Y8As3NSe4 in R-3m | DFT-r2SCAN | 4d orbital population per Y atom (occupied states): 1.9 | centre of gravity of the occupied Y 4d states with respect to the Fermi energy: -3.40 eV | 4s orbital population per As atom (occupied states): 1.5 | centre of gravity of the occupied As 4s states with respect to the Fermi energy: -11.49 eV | 4p orbital population per As atom (occupied states): 3.9 | centre of gravity of the occupied As 4p states with respect to the Fermi energy: -3.35 eV
orthorhombic Cu2ZnGeSe2S2 in Pmn2_1, #31, holes | r2SCAN with spin–orbit coupling (remark: The undoped crystal's own electrons and holes change the coefficient by 10 μV/K or more up to 10¹⁸ per cm³ at 600 K and up to 10¹⁹ at 900 K, and the second set's often at heavier doping and lower temperature too. Those values, of which some even have their sign reversed, hang on the gap, and on giving electrons and holes the same relaxation time. r2SCAN usually makes a gap too narrow. HSE06 gives these bands a gap of 1.45 eV) | peak relaxation-time-normalized power factor at 300 K with S at least 100 μV K⁻¹ in absolute value: 4.4 ×10¹⁰ W/(m K² s)
rhombohedral Mg4TeSe3 in R3m, #160 | DFT-r2SCAN (remark: signs depend on the cell's orientation) | second harmonic generation (SHG) coefficient d33: 5.39 pm/V | second harmonic generation (SHG) coefficient d22: 3.80 pm/V | second harmonic generation (SHG) coefficient d31: -2.88 pm/V
Bi26MnThAsSe18S2 in P1, (001) surface | PET-MAD, on structures that it relaxed and DFT didn't (remark: on the Bi side of (001), nearest to Bi) | dissociative adsorption barrier of gas-phase H2O (MLIP, on MLIP-relaxed structures): 2.56 eV | ΔE‡(H2O* dissociation, MLIP//MLIP): 2.64 eV | energy of the H2O dissociation transition state, optimised and evaluated with a machine-learned interatomic potential: 2.56 eV
trigonal SrIrV2O8 in P-3m1, #164 | DFT-r2SCAN | Bader partial charge averaged over Sr sites: 1.71 e | Bader partial charge averaged over Ir sites: 2.04 e | Bader partial charge averaged over V sites: 2.25 e | Bader partial charge averaged over O sites: -1.03 e
tetragonal ZnCoSe2 in P-4m2, #115 | DFT-r2SCAN | formation energy: -0.57 eV atom⁻¹
MoPO4 in Cmcm, at 15 GPa | revTPSS (remark: not the ground state) | net magnetization: 0.50 μB per atom
orthorhombic C7H6Cl3NO in P2_12_12_1, #19 | r2SCAN+rVV10 | average volume per atom: 12.2 Å3/atom
cubic Zr2MnRh in Fm-3m, #225 | DFT-r2SCAN | reflection dip wavelength λ_dip: 410 nm | reflectance R(λ_dip): 40 %
tetragonal Cs3Mg2Br5Cl2 in I4/mmm, #139 | r2SCAN+rVV10 | in-plane (ab) hole effective mass: 3.0 m_e
monoclinic CsCuSeBr6 in C2, #5 | r2SCAN+rVV10 shifted to the HSE06 gap | computed absorption onset relative to the band gap: 0.03 eV | optical absorption edge at 10 μm⁻¹ (direct transitions only): 1.92 eV | coefficient of direct absorption for 589 nm light: 2.7 per μm | ideal solar conversion efficiency of a 0.5 micron thick PV cell without phonon-assisted absorption: 24.5 %
rhombohedral Zn6Al10B in R3m, #160 | DFT-r2SCAN | decomposition energy ΔEd (compound minus competing phases): 116 meV atom⁻¹ | cohesive energy (E_coh): 2.89 eV atom⁻¹ | electronic density of states at the Fermi level N(EF): 0.35 per eV per atom
tetragonal V7Si in I4/mmm, #139 | DFT-r2SCAN | reflection dip wavelength λ_dip: 570 nm | reflectance R(λ_dip): 48 %
rhombohedral perovskite mercury titanate in R-3c, #167, holes | r2SCAN with spin–orbit coupling | S (300 K, doping 1e+18 cm⁻³): 639 μV K⁻¹ | S (300 K, doping 1e+19 cm⁻³): 442 μV K⁻¹ | S (300 K, doping 1e+20 cm⁻³): 248 μV K⁻¹ | S (300 K, doping 1e+21 cm⁻³): 97 μV K⁻¹
CaO(100) (Fm-3m)/BeSiN2(010) (Pna2_1) interface | r2SCAN+rVV10 with HSE06 band edges | valence band offset (CaO relative to BeSiN2): -1.44 eV | conduction band offset (CaO relative to BeSiN2): -2.63 eV
orthorhombic BaNdFe2O5 in Pmma, #51 | r2SCAN+U shifted to the HSE06 gap (remark: 4f levels left out) | computed absorption onset relative to the band gap: 0.57 eV | optical absorption edge at 10 μm⁻¹ (direct transitions only): 3.38 eV | coefficient of direct absorption for 589 nm light: 0.19 per μm | ideal solar conversion efficiency of a 0.5 micron thick PV cell without phonon-assisted absorption: 8.9 %